Formula; Space group; Theory; Result
tetragonal Ba2CuO2F2; I4/mmm, #139; r2SCAN; volume of the conventional unit cell (14 atoms) 235.3 Å³
Ti2SiGe; C2/m; PBEsol; "volume of the conventional unit cell 119.1 Å³; number of formula units Z 2"
tetragonal ordered Sn0.25Ge0.5Si0.25S2; P-4, #81; MACE-MPA-0+D3(BJ) (machine-learned potential); "volume of the conventional unit cell 282.5 Å³; number of atoms in the cell 12; volume per atom 23.55 Å³"
MgB2F8; C2/m; vdW-DF2; "volume of the conventional unit cell 260.0 Å³; number of atoms in the cell 22"
rhombohedral ordered Mg0.5Zn0.5Si0.5Ge0.5O3; R3, #146; PBEsol; "volume of the conventional unit cell (hexagonal axes) 281.3 Å³; number of atoms in the cell 30; volume per atom 9.377 Å³"
tetragonal BaAu2O4; I4_1/a, #88; MACE-MPA-0 (machine-learned potential); "volume of the conventional unit cell 449.5 Å³; number of atoms in the cell 28; volume per atom 16.05 Å³"
orthorhombic Fe5Co2Pd2Pt; Amm2, #38; SevenNet-0 (machine-learned potential); "volume of the conventional unit cell 262.3 Å³; number of atoms in the cell 20; volume per atom 13.11 Å³"
rhombohedral Ti3O2; R-3c, #167; PBEsol; "volume of the conventional unit cell (hexagonal axes) 326.9 Å³; number of formula units Z 6; volume per atom 10.90 Å³"
tetragonal Ca2BiTaO6; I4/m, #87; PBEsol; "volume of the conventional unit cell (20 atoms) 279.5 Å³; volume per atom 13.97 Å³"
orthorhombic HfAu3; Pmmn, #59; AM05; "volume of the conventional unit cell 139.6 Å³; number of atoms in the cell 8"
CaMgMn2Si2; P4mm; r2SCAN; volume of the conventional unit cell (Z = 1) 112.9 Å³
β-Si3N4; P63/m; LDA; "volume of the conventional unit cell 143.8 Å³; number of formula units Z 2"